Computed values

| Formula | Symmetry | Method | Remark | Formation energy from the elements [eV/atom] | measured |
|---|---|---|---|---|---|
| SnPo | Fm-3m | r2SCAN+rVV10 | - | -0.14 | - |
| hexagonal LaAg₂Sn | P6₃/mmc, no. 194 | HSE06 | doubtful: it includes the strain energy of another functional's geometry | -0.46 | - |
| tetragonal V₂CrMn₃ | P4/mmm, no. 123 | r2SCAN | - | -0.16 | - |
| tetragonal NiAuIn₄ | P4/mmm, no. 123 | LDA | doubtful: it includes the strain energy of another functional's geometry | -0.23 | - |
| trigonal MgHg₂Se₃ | P3̄m1, no. 164 | LAK | doubtful: it includes the strain energy of another functional's geometry | -0.27 | - |
| zinc-blende CuF | - | SCAN | - | -0.92 | - |
| olivine LiMgPO₄ | - | B3LYP | - | -2.77 | - |
| tetragonal BaSO₄ | P4₂/mcm, no. 132 | r2SCAN | - | -2.26 | BaSO4 (barite, Pnma): formation enthalpy -1465 kJ/mol (298 K) |
| HfTiSi | P4/nmm | LDA | - | -0.48 | - |
| monoclinic La₆YAg₂ | C2/m, no. 12 | r2SCAN | - | -0.12 | - |
| Ag2ZnSnS4 | I-42m | r2SCAN | - | -0.48 | - |
| monoclinic Ca₂Ga₂Al₂Se₇S | Pm, no. 6 | r2SCAN | - | -1.26 | - |